Simulation summary

crystal & symmetry & theory & hydrostatic bulk modulus [GPa] \\
\hline
GaBa$_{4}$ON$_{3}$ & Pbca & r²SCAN & 44.1 \\
Bi2(SO4)3 & R-3c & r²SCAN & 22.7 \\
AlW$_{2}$V$_{2}$ & C2/m & r²SCAN & 201 \\
Y3Ag4AlS8 & C2/m & r2SCAN+rVV10 & 48.5 \\
Pb$_{2}$CO$_{6}$S$_{2}$ & Pnma & r²SCAN & 56.1 \\